Formula	Space group	Case	Theory	Result
Cu(110) (Fm3̄m)/CdSnP₂(101) (I4̄2d) interface, coincidence cell 3	-	-	r2SCAN+rVV10	d_min (film–substrate) 2.27 Å; interface dipole Δ 0.240 eV
Sr4GeAs4	P42/nmc	-	r2SCAN+rVV10	in-plane (ab) electron effective mass 0.45 m₀; electron effective mass along the c axis 1.7 m₀
hexagonal Sr₃PdIn₃Sn₂	No. 189	-	r2SCAN	ΔHf -0.7 eV atom⁻¹
monoclinic CeSe₂Cl₂	No. 12	-	r2SCAN+rVV10	E_exf 14.2 meV/Å²; energy per atom required to isolate a layer from the bulk 64 meV/atom; monolayer ionization potential 6.23 eV; monolayer electron affinity χ 5.55 eV
monoclinic Ba₅V₅O₁₄	No. 5	-	r2SCAN+U	C11 178 GPa; C12 67.9 GPa; C13 58.6 GPa; C22 177 GPa; C23 59.0 GPa; C33 219 GPa
Ag2TiAl	P2/m	-	r2SCAN	atomic volume 17 Å3/atom
(010)-oriented monoclinic AgHg₂InS₄ surface	No. 8	4.1 Å film	PBEsol	surface ionization potential (IP) 5.8 eV
Y2FeCrO6	P21/c	at 300 K	r2SCAN+U	phononic part of the thermal conductivity 6.6 W m⁻¹ K⁻¹; phonon thermal conductivity of the isotopically pure crystal 6.6 W m⁻¹ K⁻¹; κph with boundary scattering for 100 nm grains 4.3 W m⁻¹ K⁻¹; phonon thermal diffusivity 2.3 mm²/s; volumetric specific heat at constant volume 2.89 MJ/(m³ K); heat-capacity-weighted anharmonic linewidth-to-frequency ratio in percent 1.9